Simulation summary

Crystal, Space group, System, Functional, Theoretical minimum direct band gap [eV]
AlB₄N₅, "I-4m2, #119", "-1.5% biaxial strain in the (100) plane, other dimensions held", RS-DDH, 5.616
SrZrTeO₆, "P312, #149", at 6 GPa, TPSS, 3.055
C₃H₇NO₂Te, "P2₁2₁2₁, #19", -, HSE06+D3(BJ), 4.497
Cs3TeO4F, I4/mcm, -, HSE12s, 5.360